Simulation summary

With r2SCAN, we obtain for Cr2Ga2SeS5 [Cm] (spins alternating (001) planes) (remark: doubtful: it includes the strain energy of another functional's geometry) a total energy with respect to the ferromagnetically initialized calculation of 13.07 meV per Cr atom.
Calculations on IrTe2 [P-3m1] with r2SCAN+rVV10 yield a magnetic moment of 0.00 μB per atom.
Calculations on VRe [Pm-3m] with r2SCAN yield a density of states at the Fermi level of 0.43 per eV per atom.
With PBEsol, we obtain for In4AlP5 [I-4m2] a bulk modulus B of 71 GPa.